DFT results

With r²SCAN, we obtain for LaAlTa2O8 in I-4 a unit cell volume (Z = 2) of 278.2 Å³ and a volume per atom of 11.59 Å³.
Calculations on Fe4S3 in Pmma, #51 with r²SCAN+rVV10 yield a unit cell volume (Z = 10) of 1183 Å³.
Calculations on LuScCr4Si4 in P21/m, #11 with r²SCAN yield a unit cell volume (20 atoms) of 305.0 Å³.
Calculations on 3R-NbS2 in R3m with rVV10 yield a unit cell volume (hexagonal axes) of 180.0 Å³, a number of formula units Z of 3 and a volume per atom of 20.00 Å³.
Calculations on alpha-GeTe in R3m, #160 with SCAN yield a unit cell volume (hexagonal axes) of 159.9 Å³, a number of formula units Z of 3 and a volume per atom of 26.64 Å³.
Calculations on Zr3N4 in P63 with GGA-PBE yield a unit cell volume of 213.2 Å³ and a number of formula units Z of 2.
With r²SCAN, we obtain for CaMgPb2P4 in C2 a unit cell volume (16 atoms) of 458.6 Å³.
Calculations on SrMgSb in I4/mmm, #139 with GGA-PBEsol yield a unit cell volume (Z = 4) of 346.1 Å³.
Calculations on SrPtO3 in Cmcm, #63 with r²SCAN yield a unit cell volume of 249.1 Å³, a number of atoms in the cell of 20 and a volume per atom of 12.46 Å³.
With GFN1-xTB (tight binding), we obtain for HfZr2TiS8 in C222 (remark: doubtful: it relaxed to a cell whose proportions differ from the given one's by over 8%) a unit cell volume of 556.1 Å³ and a number of atoms in the cell of 24.
With WC, we obtain for CdGeAs2 in Ama2, #40 a unit cell volume (32 atoms) of 811.3 Å³ and a volume per atom of 25.35 Å³.
With HSE06+D3, we obtain for CuBeGaSe3 in Cm, #8 a unit cell volume of 233.5 Å³ and a number of formula units Z of 2.
Calculations on Al2GeS4 in C2/m, #12 with r²SCAN yield a unit cell volume of 268.2 Å³ and a number of atoms in the cell of 14.
Calculations on RbCu2TaSe4 in Ama2 with GGA-PBE yield a unit cell volume (32 atoms) of 900.5 Å³.
Calculations on Pt3B2 in P63/mmc, #194 with r²SCAN yield a unit cell volume (10 atoms) of 122.9 Å³ and a volume per atom of 12.29 Å³.
Calculations on Bi2Cu2O5 in Pcc2, #27 with r²SCAN+rVV10 yield a unit cell volume of 483.8 Å³ and a number of atoms in the cell of 36.